r2SCAN+rVV10 gives Ag2SbBr5 [Cm] a field gradient Vzz (Ag) of -13.2 ×10²¹ V/m², a field gradient's asymmetry (Ag) of 0.31, a field gradient Vzz (Sb) of -19.2 ×10²¹ V/m², a field gradient's asymmetry (Sb) of 0.10, a quadrupole coupling size (Sb) of 253 MHz and a highest NQR line (Sb) of 75.7 MHz.